Simulation summary

Task: estimate the r2SCAN result for CaHfCu2 (space group P4/mmm).
Answer: real part of the dielectric constant at a wavelength of 633 nm -0.54 and imaginary dielectric function ε_2(633 nm) 13

Q: What does r2SCAN give for MgNiSb (space group Pnma)?
A: The magnitude of the Ni quadrupole coupling constant is 6.42 MHz, the Ni NQR frequency ν_NQR (highest line) is 3.36 MHz, the electric field gradient V_zz at Sb is -4.18 ×10²¹ V/m², the asymmetry parameter of the electric field gradient at Sb is 0.23, the magnitude of the Sb quadrupole coupling constant is 54.8 MHz and the Sb NQR frequency ν_NQR (highest line) is 16.3 MHz.

Task: estimate the r2SCAN result for Ba₂TaO₄ (space group I4/mmm).
Answer: TCR at 300 K 0.43 % per K, electrical resistivity at 77 K 3.7 uOhm cm, lowest 8 nm nanowire resistivity among the three axes at 300 K 43 uOhm cm, current-weighted average electron MFP ⟨ℓ⟩ at 300 K 7.1 nm, transport relaxation time τ_tr (Drude model, 300 K) 12 fs and electronic thermal conductivity from the Wiedemann–Franz law at 300 K 21 W/(m·K)

Q: What does r2SCAN+U give for ZnCr2TiO6 (space group R3)?
A: The hole effective density of states (Nv) at 300 K is 3.5e+20 per cm³, the separation of the two highest valence bands in the VBM spin channel is 0.00 eV and the absolute VBM↑–VBM↓ separation is 1.07 eV.

Q: What does r2SCAN+U give for Cs₃WF₆ (space group P4/mnc)?
A: The number of electrons in occupied 5p states per Cs atom is 6.0, the occupied Cs 5p band center relative to the valence band maximum is -8.51 eV, the number of electrons in occupied 5d states per W atom is 3.8, the occupied W 5d band center relative to the valence band maximum is -2.41 eV, the number of electrons in occupied 2p states per F atom is 5.7 and the occupied F 2p band center relative to the valence band maximum is -4.80 eV.

Task: estimate the r2SCAN+rVV10 result for Rb2PtAs2 (space group Cmcm).
Answer: stiffness matrix element C11 38.0 GPa, stiffness matrix element C12 17.3 GPa, stiffness matrix element C13 7.6 GPa, stiffness matrix element C22 38.3 GPa, stiffness matrix element C23 24.1 GPa and stiffness matrix element C33 47.3 GPa

Task: estimate the r2SCAN result for La3Ga4Ge (space group I4/mcm).
Answer: number of electrons in occupied 4p states per Ga atom 2.1, occupied Ga 4p band centre relative to E_F -2.19 eV, number of electrons in occupied 4s states per Ge atom 1.4, occupied Ge 4s band centre relative to E_F -7.49 eV, number of electrons in occupied 4p states per Ge atom 2.8 and occupied Ge 4p band centre relative to E_F -1.30 eV

Q: What does r2SCAN+U give for mullite-type PrMn₂O₅?
A: The Weiss constant θ without 4f-electron moments is 28 K.

Task: estimate the r2SCAN result for FeRh₄CuIn₂ (space group P4/mmm).
Answer: magnetic moment 0.6 Bohr magnetons per atom

Q: What does r2SCAN+rVV10 give for Ca6S5 (space group C2/m) (at 300 K)?
A: The median MFP of heat-carrying phonons is 45 nm, the median phonon group velocity (heat-carrying modes) is 3.1 km s⁻¹ and the median relaxation time τ of the heat carriers is 14 ps.

Task: estimate the r2SCAN result for TaNb3V4Al4 (space group Pmm2) (remark: without LO-TO splitting).
Answer: top zone-centre optical mode 519 cm^-1

Q: What does r2SCAN shifted to the HSE06 gap give for Ag₃Mo₃O₉(AsO₄) (space group P1̄)?
A: The n at 589 nm along the indicatrix axis 32° from the crystallographic c axis is 2.32, the refractive index n at 23° from [100] (λ = 589 nm) is 2.35 and the refractive index at 589 nm nearly normal to the ac plane is 2.49.

Q: What does SevenNet-0+D3(BJ) (machine-learned potential) give for ordered Al₀.₅Ga₀.₅P₀.₂₅As₀.₅Sb₀.₂₅ (space group P1)?
A: The B_0 is 69 GPa.

Q: What does r2SCAN+D3(BJ) give for InSeCl (space group Pmmn)?
A: The onset of the high-absorption region (α ≥ 10/μm) is 2.850 eV, the reflectivity R(λ = 589 nm) is 21.72 %, the 589 nm refractive index is 2.744, the optical constant k at λ = 589 nm is 0.065, the 193 nm refractive index is 2.165 and the optical constant k at λ = 193 nm is 1.652.

Task: estimate the r2SCAN+rVV10 result for In₅Te₆ (space group C2/m).
Answer: heat of formation -0.4 eV atom⁻¹

Task: estimate the r2SCAN result for Ti₁₀Ge₃Sb₃ (space group P6̄2m).
Answer: heat of formation -0.6 eV atom⁻¹

Q: What does LDA give for PbTi2SnO6 (space group Amm2) (remark: doubtful: it relaxed to a cell whose proportions differ from the given one's by over 8%)?
A: The min. optical phonon freq. at Γ (imag. as negative) is 58.57 cm^-1.

Task: estimate the r2SCAN with HSE06 band edges result for Ru₃Ta on an a-Al₂O₃ substrate (remark: a learned potential made the glass; doubtful).
Answer: p-type Schottky barrier 4.122 eV

Task: estimate the r2SCAN result for CaNi5Si2 (space group Immm).
Answer: N_3d(E_F) of Ca in states/(eV·Ca atom) 0.38, N_3d(E_F) of Ni in states/(eV·Ni atom) 0.47 and N_3p(E_F) of Si in states/(eV·Si atom) 0.41

Q: What does r2SCAN give for TiCo₃Zn₂ (space group Cmmm)?
A: The modulus of rigidity is 90.7 GPa, the Young's modulus E is 226 GPa, the Poisson's ratio ν is 0.24, the crystallographic density D_x is 8.09 g/cm^3, the bulk modulus is 147 GPa and the Ranganathan–Ostoja-Starzewski anisotropy index is 0.71.

Q: What does r2SCAN with HSE06 band edges give for Li on Zn's site in Cu2ZnSnS4 (space group Pmn21) (in the growth that favours it most)?
A: The midgap formation energy is 0.19 eV.

Q: What does r2SCAN give for La₂Pt₄CuGe₃ (space group P4̄m2)?
A: The 450 nm reflectance is 46 %, the 550 nm reflectance is 46 %, the 633 nm reflectance is 48 % and the 650 nm reflectance is 47 %.

Task: estimate the r2SCAN result for La₂Pd₃AgGa₄ (space group P4̄m2).
Answer: perceptual lightness L* 82, CIELAB a* 1, b* 10 and C* (CIELAB color) 10

Q: What does r2SCAN give for Ca substituting for Sr in SrRuIr2Ga4 (space group R-3m) (1 in 4)?
A: The unit cell dimension a is 4.207 angstrom, the lattice constant c is 27.34 angstrom, the ⟨d_NN⟩ (dopant site, 6-fold coordination) is 3.151 angstrom and the change in average atomic volume is -1.212 %.

Task: estimate the r2SCAN result for LiInGa₂ (space group P4/mmm).
Answer: magnetic moment 0.0 Bohr magnetons per atom

Task: estimate the r2SCAN result for Sr₂Sc₄As₃O₂ (space group I4/mmm).
Answer: average Bader volume per Sr atom 19.9 Å3, average Bader volume per Sc atom 11.2 Å3, average Bader volume per As atom 35.6 Å3 and average Bader volume per O atom 13.9 Å3

Q: What does r2SCAN + spin-orbit coupling give for mobile holes (h⁺) in Ba₂Ca(BO₃)₂ (space group C2/m)?
A: The Seebeck coefficient α for a doping density of 1e+18/cm³ at 300 K is 700 μV K⁻¹, the Seebeck coefficient α for a doping density of 1e+19/cm³ at 300 K is 502 μV K⁻¹, the Seebeck coefficient α for a doping density of 1e+20/cm³ at 300 K is 307 μV K⁻¹ and the Seebeck coefficient α for a doping density of 1e+21/cm³ at 300 K is 138 μV K⁻¹.

Task: estimate the r2SCAN+U result for the (010) surface of Sr2MnMoO6 (space group P21/c) (ending in O over O).
Answer: calculated surface electronic gap 1.00 eV

Task: estimate the PBEsol result for BaTiP₂O₈ (space group P3̄m1).
Answer: min. optical phonon freq. at Γ (imag. as negative) -78.69 cm^-1, mean high-frequency relative permittivity 3.734, n_avg (long-wavelength limit, mean over directions) 1.932 and optical birefringence (extraordinary minus ordinary) -0.083

Q: What does r2SCAN+rVV10 give for BaAlCl₅ (space group C2/c)?
A: The electron effective mass is 0.52 m0.

Task: estimate the r2SCAN result for a neutral Pd vacancy (VPd) in L12 FePd₃ (under palladium-rich conditions).
Answer: formation energy E_f 1.5 eV

Q: What does anisotropic Eliashberg theory in r2SCAN give for kotulskite (PdTe) (space group P63/mmc)?
A: The r2SCAN superconducting critical temperature from the anisotropic Eliashberg equations is 4.2 K.
In the lab, it shows a superconducting temperature of 3.85 K (B8_1).